Calculated properties

Compound & Symmetry & Method & Result \\
\hline
Ga$_2$Ag$_4$Mg$_3$ & C2/m & r2SCAN & Ag 4d partial density of states at the Fermi level per eV per Ag atom 0.033; Ga 4s partial density of states at the Fermi level per eV per Ga atom 0.059; Ga 4p partial density of states at the Fermi level per eV per Ga atom 0.35 \\
Ga$_2$Cs$_3$S$_4$ & C2/c & r2SCAN+rVV10 & Ga 4s partial density of states at the Fermi level per eV per Ga atom 0.30; Ga 4p partial density of states at the Fermi level per eV per Ga atom 0.087; S 3p partial density of states at the Fermi level per eV per S atom 0.14 \\
NiPd2Ga8 & C2/m & r2SCAN & Ni 3d partial density of states at the Fermi level per eV per Ni atom 0.24; Pd 4d partial density of states at the Fermi level per eV per Pd atom 0.15; Ga 4s partial density of states at the Fermi level per eV per Ga atom 0.072; Ga 4p partial density of states at the Fermi level per eV per Ga atom 0.20 \\
Mo$_3$W$_2$V & Cmmm & r2SCAN & V 3d partial density of states at the Fermi level per eV per V atom 0.61; W 5d partial density of states at the Fermi level per eV per W atom 0.30; Mo 4d partial density of states at the Fermi level per eV per Mo atom 0.34 \\
Al$_4$CuPdSr$_2$ & Amm2 & r2SCAN & Sr 4d partial density of states at the Fermi level per eV per Sr atom 0.51; Pd 4d partial density of states at the Fermi level per eV per Pd atom 0.15; Cu 3d partial density of states at the Fermi level per eV per Cu atom 0.083; Al 3p partial density of states at the Fermi level per eV per Al atom 0.44 \\
La3Pd5 & P-62m & r2SCAN & La 5d partial density of states at the Fermi level per eV per La atom 0.53; La 4f partial density of states at the Fermi level per eV per La atom 0.047; Pd 4d partial density of states at the Fermi level per eV per Pd atom 0.14 \\
LiNb2Po4OCl10 & P1 & r2SCAN+rVV10 & Nb 4d partial density of states at the Fermi level per eV per Nb atom 1.25; Po 6p partial density of states at the Fermi level per eV per Po atom 0.59; O 2p partial density of states at the Fermi level per eV per O atom 0.013; Cl 3p partial density of states at the Fermi level per eV per Cl atom 0.094 \\
Sn$_5$Ni$_5$NbTi$_4$ & R3m & r2SCAN & Ti 3d partial density of states at the Fermi level per eV per Ti atom 0.39; Nb 4d partial density of states at the Fermi level per eV per Nb atom 1.04; Ni 3d partial density of states at the Fermi level per eV per Ni atom 0.26; Sn 5s partial density of states at the Fermi level per eV per Sn atom 0.003; Sn 5p partial density of states at the Fermi level per eV per Sn atom 0.10 \\
YBa$_5$Se$_6$ & C2/m & r2SCAN+rVV10 & Ba 5d partial density of states at the Fermi level per eV per Ba atom 0.40; Y 4d partial density of states at the Fermi level per eV per Y atom 0.49; Se 4p partial density of states at the Fermi level per eV per Se atom 0.025 \\
Ti$_3$Si & P4$_2$/n & r2SCAN & Ti 3d partial density of states at the Fermi level per eV per Ti atom 0.82; Si 3p partial density of states at the Fermi level per eV per Si atom 0.072 \\
Al$_4$ZrCa & F$\bar{4}$3m & r2SCAN & Ca 3d partial density of states at the Fermi level per eV per Ca atom 0.47; Zr 4d partial density of states at the Fermi level per eV per Zr atom 1.97; Al 3p partial density of states at the Fermi level per eV per Al atom 0.31 \\
AuAgMgLa & F$\bar{4}$3m & r2SCAN & La 5d partial density of states at the Fermi level per eV per La atom 1.99; La 4f partial density of states at the Fermi level per eV per La atom 0.13; Ag 4d partial density of states at the Fermi level per eV per Ag atom 0.080; Au 5d partial density of states at the Fermi level per eV per Au atom 0.10 \\
Bi$_5$SnY$_8$ & I$\bar{4}$ & r2SCAN+rVV10 & Y 4d partial density of states at the Fermi level per eV per Y atom 0.60; Sn 5s partial density of states at the Fermi level per eV per Sn atom 0.005; Sn 5p partial density of states at the Fermi level per eV per Sn atom 0.15; Bi 6s partial density of states at the Fermi level per eV per Bi atom 0.004; Bi 6p partial density of states at the Fermi level per eV per Bi atom 0.11 \\
Au$_2$MgSr$_2$ & C2/m & r2SCAN & Sr 4d partial density of states at the Fermi level per eV per Sr atom 0.63; Au 5d partial density of states at the Fermi level per eV per Au atom 0.040 \\
Ti$_3$Ge$_2$ & P4/mbm & r2SCAN & Ti 3d partial density of states at the Fermi level per eV per Ti atom 0.98; Ge 4s partial density of states at the Fermi level per eV per Ge atom 0.006; Ge 4p partial density of states at the Fermi level per eV per Ge atom 0.11 \\
Ni$_{15}$Co$_2$Ca$_2$ & R$\bar{3}$m & r2SCAN & Ca 3d partial density of states at the Fermi level per eV per Ca atom 0.15; Co 3d partial density of states at the Fermi level per eV per Co atom 1.12; Ni 3d partial density of states at the Fermi level per eV per Ni atom 0.87 \\